revPBE+D3 run on Gd5Si3 (space group P6_3/mcm) finished: cell volume V (Z = 2) = 384.2 Å³, volume per atom = 24.01 Å³
r2SCAN+rVV10 run on Co3Cs2S4 (space group Ibam) finished: volume of the conventional unit cell (Z = 4) = 859.7 Å³, volume per atom = 23.88 Å³
r²SCAN run on W4O14P (space group P2_12_12_1) finished: unit cell volume (Z = 4) = 1044 Å³, volume per atom = 13.74 Å³
r²SCAN run on In3AlRh2Au2Fe4Hf4 (space group Fmm2) finished: volume of the conventional unit cell (64 atoms) = 1060 Å³